* NbVAs [Pnma]: r²SCAN unit-cell volume 182.0 Å³, number of formula units Z 4
* Ti$_{2}$InC MAX phase: PW91 unit-cell volume 121.7 Å³, number of formula units Z 2